First-principles data

At the r2SCAN level, CaFe3N3 [No. 11] shows an energy above the convex hull of 0.0 meV per atom, a cohesive energy of 4.82 eV per atom and a crystal density of 5.08 g/cc. At the HISS level, a neutral Cl-on-Br antisite in a sheet of ZrBrCl (36-atom cell) (remark: doubtful) shows a CBM depth below vacuum of 2.80 eV.